Simulation summary

When a Se-on-S antisite (SeS) in Ba5Se4S (Immm) (in the growth limit that most favours this defect) is calculated with r2SCAN+rVV10 with HSE06 band edges (remark: Its formation energy is below zero at every Fermi level, so either the crystal takes up this defect in bulk, or a competing phase that would limit it isn't listed), the formation energy for E_F in the middle of the band gap is -0.16 eV.

We ran r2SCAN+rVV10 with HSE06 band edges on interstitial W in 2H-WS2 (P63/mmc) (in the growth that favours it most) and found that its formation energy for E_F in the middle of the band gap is 5.96 eV.

We ran r2SCAN with HSE06 band edges on Rh replacing C (RhC) in 4H-carborundum (Wyckoff 2a (0, 0, 0.19), at the chemical potential limit that most favors the defect) and found that its formation energy for E_F in the middle of the band gap is 4.72 eV.

We ran r2SCAN with HSE06 band edges on Mg replacing Al (MgAl) in GaAlP2 (P-4m2) (in the growth limit that most favours this defect) and found that its formation energy for E_F in the middle of the band gap is 0.63 eV.

When a Se vacancy defect (VSe) in CsAsSe2 (Pbca) (Wyckoff position 8c at (0.14, 0.03, 0.42), growth conditions giving the defect its lowest formation energy) is calculated with r2SCAN+rVV10 with HSE06 band edges (remark: further charges may be stable), the formation energy for E_F in the middle of the band gap is 1.14 eV.

We ran r2SCAN+rVV10 with HSE06 band edges on F replacing S (FS) in Sn2TeS3 (C2/m) (Wyckoff site 8j, x = 0.22, y = 0.25, z = 0.67, optimal growth conditions for forming the defect) (remark: further charges may be stable) and found that its formation energy for E_F in the middle of the band gap is 0.05 eV.

When Mg replacing Y (MgY) in thortveitite-type YDS (in the growth limit that most favours this defect) is calculated with r2SCAN with HSE06 band edges (remark: further charges may be stable), the formation energy for E_F in the middle of the band gap is 0.24 eV.

We ran r2SCAN with HSE06 band edges on Sm on Zn's site in Zn4SeS3 (P-43m) (in the growth that favours it most) and found that its formation energy for E_F in the middle of the band gap is 1.33 eV.